formula	symmetry	case	functional	first-shell Al bond distance (max.) [Å]	out-of-plane strain ε⊥ for the (001) orientation [%]
monoclinic GaAlN₂	Cm	under biaxial strain of -2.4% in the (001) plane	r²SCAN	1.892	1.700